| Formula | Space group | Method | Remark | Result |
|---|---|---|---|---|
| NbCoNiZn | F-43m | DFT-r2SCAN | - | net magnetic moment per formula unit 2.0 μB |
| NaW4Si9P15 | P-3m1 | r2SCAN+rVV10 | - | magnetic moment per formula unit 0.00 μB |
| Fe6CoNi3 | Amm2 | SOGGA | another spin order may be lower | total spin moment per formula unit 17.46 μB |
| SrNb2O6 | P21/c | r2SCANh | - | net magnetic moment per formula unit 0.00 μB |
| NiPt | R-3m | DFT-r2SCAN | - | net moment 1.09 μB/formula unit |
| Zr3MoN6 | Pmn21 | DFT-r2SCAN | - | magnetic moment per formula unit 0.00 μB |
| BaSr2Ca5 | Pbam | DFT-r2SCAN | - | magnetic moment 0.1 μB/formula unit |
| C14 NbCo2 | P63/mmc | DFT-PBE | doubtful | magnetic moment 1.39 μB per formula unit |
| LiV2O6H | P2/c | r2SCAN+rVV10 | - | total magnetic moment per formula unit 0.00 μB |
| TiCo4Be3 | Im-3m | DFT-r2SCAN | - | magnetic moment 0.00 μB per formula unit |
| CoPd2 | Immm | DFT-PBE | - | magnetic moment 2.7 μB per formula unit |
| Fe2Co8Ni5Pd | Cm | BEEF-vdW | another spin order may be lower | magnetic moment per formula unit 22.19 μB |